First-principles data

tetragonal Sr4SbP2 in I-42d / r²SCAN+rVV10 / product of resistivity and electron mean free path along the least favourable axis 38.5 ×10⁻¹⁶ Ω m²
Ca3Au2Si4 in C2/m / r2SCAN / product of resistivity and electron mean free path along the least favourable axis 58.8 ×10⁻¹⁶ Ω m²
orthorhombic UMoB4 in Cmmm / r2SCAN / product of resistivity and electron mean free path along the least favourable axis 33.3 ×10⁻¹⁶ Ω m²
Mg6Rh5 in Immm / r2SCAN / product of resistivity and electron mean free path along the least favourable axis 17.5 ×10⁻¹⁶ Ω m²
orthorhombic MgRhPt3 in Cmcm / r2SCAN / product of resistivity and electron mean free path along the least favourable axis 24.7 ×10⁻¹⁶ Ω m²
SrIn4Ga3 in P4/mmm / r2SCAN / product of resistivity and electron mean free path along the least favourable axis 41.4 ×10⁻¹⁶ Ω m²
tetragonal Ti5Zn2Ga in I4/mmm / r2SCAN / product of resistivity and electron mean free path along the least favourable axis 34.9 ×10⁻¹⁶ Ω m² / spin polarization of the current 1 %
orthorhombic LaCo5P2 in Immm / r2SCAN / product of resistivity and electron mean free path along the least favourable axis 22.3 ×10⁻¹⁶ Ω m² / spin polarization of the current 16 %